{"compound": "orthorhombic Li2HgAl2S5", "space_group": "#20", "method": "DFT-r2SCAN", "unit cell volume (40 atoms) [Å³]": 833.6, "volume per atom [Å³]": 20.84}